V6Ga2N in P-3m1, partner: Zn(0001), face: (0 0 1)
functional: r²SCAN+rVV10
r2SCAN+rVV10 work of adhesion W$_{ad}$ with Zn(0001): 3.23 J m-2